Calculated properties

- orthorhombic perovskite BaTiO$_{3}$(100)/ScAuSn(100): r²SCAN+rVV10 work of separation 1.53 J/m², shortest distance across 2.02 Å, interface dipole -0.13 eV